Q: What does r²SCAN+U, at the ground state's structure give for Rb2GdScO4 in P2/m?
A: The Ce(III) 5d level depth below EC (est.) is -0.03 eV.

Q: What does r²SCAN+U give for Sr₃Ni₂O₅ in Immm?
A: The density ρ is 5.64 g/cm^3 and the energy relative to the most stable decomposition products is 96 meV atom⁻¹.

Q: What does r²SCAN give for Sc₂HfZr₆ in C2/m?
A: The EFG tensor eigenvalue Vzz for Sc is -1.48 ×10²¹ V/m², the EFG asymmetry parameter η at the Sc site is 0.53, the Sc quadrupolar coupling magnitude is 7.89 MHz, the highest nuclear quadrupole resonance frequency of scandium is 1.64 MHz, the EFG tensor eigenvalue Vzz for Hf is 15.7 ×10²¹ V/m² and the EFG asymmetry parameter η at the Hf site is 0.25.

Task: estimate the r²SCAN result for MgIn₂S₄ in Fd-3m.
Answer: F_vib(50 K) 38 meV atom⁻¹, F_vib(100 K) 35 meV atom⁻¹, F_vib(200 K) 19 meV atom⁻¹, F_vib(298 K) -7 meV atom⁻¹, F_vib(600 K) -128 meV atom⁻¹ and F_vib(1000 K) -348 meV atom⁻¹

Task: estimate the HSE06 + SOC result for conduction electrons in TaSbF₁₀ in P-1.
Answer: max. power factor/τ (T = 300 K) 4.3 ×10¹⁰ W/(m K² s), max. power factor/τ (T = 600 K) 8.7 ×10¹⁰ W/(m K² s) and max. power factor/τ (T = 900 K) 11 ×10¹⁰ W/(m K² s)

Q: What does r²SCAN for the defects, against the other code's G0W0 band edges give for Ba₂TiSnO₆ in Fm-3m?
A: The p-type limit of EF − EV(G0W0) is 1.05 eV and the E_CBM(G0W0) − EF at the n-type doping limit is 1.22 eV.

Q: What does PET-OMAD-S (machine-learned potential) give for Zr3Bi2Sn in Cmcm?
A: The Voigt–Reuss–Hill shear modulus is 51.85 GPa, the Young's modulus E in the Hill approximation is 130.3 GPa, the νH is 0.256, the longitudinal wave speed cL in a polycrystal is 4.125 km s⁻¹, the aggregate shear-wave velocity VS is 2.361 km s⁻¹ and the ΘD (elastic) is 270.4 K.

Task: estimate the r²SCAN result for Sc₆Ni₅Sn in Cmmm.
Answer: density of states at the Fermi level with spin-orbit coupling 0.69 per eV per atom